We ran r²SCAN on Ba6IrPt2 (space group R-3) and found that its DOS(E_F) is 0.69 per eV per atom.
We ran r²SCAN on Fe2ZrGe (space group Fm-3m) and found that its distance between the nearest iron and germanium atoms is 2.64 Å and its distance between the nearest iron and zirconium atoms is 2.64 Å.
We ran r²SCAN+rVV10 on 121Sb Mössbauer spectroscopy of PtSbSe4 (space group C2/m) and found that its δ(Sb) relative to InSb is -3.88 mm/s, its Sb Mössbauer quadrupole coupling constant e²qQ is -2.42 mm/s, its main component V_zz of the EFG tensor at Sb is 5.52 ×10²¹ V/m² and its EFG asymmetry parameter η at the Sb site is 0.41.
When H vacancy in C20H14N2O8 (space group P-1) (site 2i at 0.38 0.3 0.01, in equilibrium with the phases into which the crystal would decompose) is calculated with r²SCAN+rVV10 with HSE06 band edges (remark: further charges may be stable), the formation energy with the Fermi level at midgap is 1.53 eV.
When Ca2Al2SiO7 (space group P2_1) is calculated with r²SCAN, the elastic constant C11 is 175 GPa, the elastic constant C12 is 57.5 GPa, the elastic constant C13 is 57.1 GPa, the elastic constant C22 is 208 GPa, the elastic constant C23 is 85.0 GPa and the elastic constant C33 is 205 GPa.
When Ti2Pd2GeSi (space group R3m) is calculated with WC, the volume is 17 Å^3/atom.
When Mg4Ir (space group I4/m) is calculated with r²SCAN, the reflectivity at 450 nm is 50 %, the reflectivity at 550 nm is 57 %, the reflectivity at 633 nm is 54 % and the reflectivity at 650 nm is 54 %.
When S2Cl2 (space group Fdd2) is calculated with r²SCAN+rVV10, the n-type DOS effective mass is 5.4 m₀, the N_C (300 K) is 3.2e+20 cm^-3, the ΔE to next CB is 0.00 eV, the hole effective mass is 6.6 m₀, the density-of-states mass m_d* for holes is 7.3 m₀ and the valence band effective density of states N_v at room temperature is 5e+20 cm^-3.